{"formula": "Sc2Co3Ge4", "sg": "Cmce", "xc": "r²SCAN", "energy above hull [meV/atom]": 18, "cohesive energy [eV/atom]": 4.67, "states at Fermi level [per eV per atom]": 0.41, "unenhanced Sommerfeld coefficient [mJ/(mol K²)]": 8.73, "density [g/cm³]": 7.11}
{"formula": "CaCu5-type Cu₅Gd", "xc": "r²SCAN", "energy above hull [meV/atom]": 0.0, "cohesive energy [eV/atom]": 4.08, "states at Fermi level [per eV per atom]": 0.57, "unenhanced Sommerfeld coefficient [mJ/(mol K²)]": 8.04, "density [g/cm³]": 8.95}
{"formula": "BaAs₂P", "sg": "C2/m, monoclinic", "xc": "r²SCAN+rVV10", "isochoric heat capacity (50 K) [J/(mol K)]": 36.8, "isochoric heat capacity (100 K) [J/(mol K)]": 64.8, "isochoric heat capacity (200 K) [J/(mol K)]": 86.0, "isochoric heat capacity (298 K) [J/(mol K)]": 92.8, "isochoric heat capacity (600 K) [J/(mol K)]": 98.0, "isochoric heat capacity (1000 K) [J/(mol K)]": 99.2}
{"formula": "intermetallic IrCo₅ (010)", "sg": "Cm, monoclinic", "case": "3.8 Å film", "xc": "PBEsol+DMFT", "electronic heat capacity coefficient γ [mJ/(mol K²)]": 187.32}